Calculated properties

compound & functional & theoretical band gap minus the self-trapped hole level depth [eV] \\
\hline
malayaite (CaSnSiO5) & derived from HSE06, and from the study of self-trapping (r2SCAN+rVV10, with the carrier's self-interaction removed) & 3.07 \\